Calculated properties

- Li₂B₃O₄F₃ (P2₁2₁2₁, no. 19): r2SCAN gap slope with pressure 112 meV/GPa, calculated gap slope with log volume -2.93 eV, calculated least direct gap slope with log volume -3.49 eV, hydrostatic bulk modulus 26.1 GPa
- BaSe2F10 (C2/c): r²SCAN+rVV10 gap slope with pressure -18.0 meV/GPa, calculated gap slope with log volume 0.52 eV, calculated least direct gap slope with log volume 0.28 eV, hydrostatic bulk modulus 29.0 GPa